{"formula": "BiSb2Te3", "sg": "P-3m1", "xc": "r²SCAN", "magnetic moment [μB per formula unit]": 0.00}
{"formula": "TiAs₂O₇", "sg": "C2, No. 5", "xc": "HSE", "magnetic moment [μB per formula unit]": 0.00}
{"formula": "Ti₃TaN", "sg": "Pm3̄m, No. 221", "xc": "r²SCAN", "magnetic moment [μB per formula unit]": 0.00}
{"formula": "CoPt3", "sg": "Pmmm", "xc": "GGA-PBEsol", "magnetic moment [μB per formula unit]": 2.85}
{"formula": "HgBeF₄", "sg": "Fddd, No. 70", "xc": "r2SCAN+rVV10", "magnetic moment [μB per formula unit]": 0.00}
{"formula": "Th₃V₂N₆", "sg": "I4/mmm, No. 139", "xc": "r²SCAN", "magnetic moment [μB per formula unit]": 0.00}
{"formula": "LaMnSbO₆", "sg": "P312, No. 149", "xc": "TASK", "remark": "other calculations of this phase find no net moment", "magnetic moment [μB per formula unit]": 3.00}
{"formula": "SrCo12B6", "sg": "R-3m", "xc": "r²SCAN", "magnetic moment [μB per formula unit]": 10.3}
{"formula": "V2Rh3Si", "sg": "Cmmm", "xc": "r²SCAN", "magnetic moment [μB per formula unit]": 0.58}
{"formula": "MnC₂O₆", "sg": "P2₁/c, No. 14", "xc": "PBE+D3(BJ)", "magnetic moment [μB per formula unit]": 3.00}
{"formula": "PbAl₂O(BO₃)₂", "sg": "R32, No. 155", "xc": "HSE", "magnetic moment [μB per formula unit]": 0.00}
{"formula": "FrCuF₃", "sg": "C2/c, No. 15", "xc": "HSE", "magnetic moment [μB per formula unit]": 1.0}
{"formula": "MnCr₂TeO₈", "sg": "Cmmm, No. 65", "xc": "r2SCAN+U", "magnetic moment [μB per formula unit]": 0.00}
{"formula": "Cs₄HgC₁₆", "sg": "P3̄m1, No. 164", "xc": "GGA-PBEsol", "magnetic moment [μB per formula unit]": 0.00}
{"formula": "La3BeN3", "sg": "P4/mmm", "xc": "r²SCAN", "magnetic moment [μB per formula unit]": 0.00}
{"formula": "KNpH2Br8", "sg": "P-1", "xc": "r2SCAN+rVV10", "magnetic moment [μB per formula unit]": 0.00}
{"formula": "ZrMoCr₄", "sg": "F4̄3m, No. 216", "xc": "r²SCAN", "magnetic moment [μB per formula unit]": 0.00}
{"formula": "UPtSn", "sg": "P-62m", "xc": "mBEEF", "remark": "other calculations of this phase find no net moment", "magnetic moment [μB per formula unit]": 2.90}
{"formula": "PdMn2B", "sg": "Cmcm", "xc": "GGA-PBEsol", "remark": "not the ground state", "magnetic moment [μB per formula unit]": 2.23}
{"formula": "CuGaSeS", "sg": "Cc", "xc": "r2SCAN+rVV10", "magnetic moment [μB per formula unit]": 0.00}
{"formula": "Co₃Ni₄Cu₃", "sg": "P3m1, No. 156", "xc": "vdW-DF", "remark": "another spin order may be lower", "magnetic moment [μB per formula unit]": 6.61}
{"formula": "Co₃Pb", "sg": "Cmcm, No. 63", "xc": "WC", "remark": "another spin order may be lower", "magnetic moment [μB per formula unit]": 3.36}
{"formula": "BaLa₆ThAs₇S", "sg": "P4/mmm, No. 123", "xc": "r2SCAN+rVV10", "magnetic moment [μB per formula unit]": 0.00}
{"formula": "ZrCrAl", "sg": "Cmcm, No. 63", "xc": "r²SCAN", "magnetic moment [μB per formula unit]": 0.00}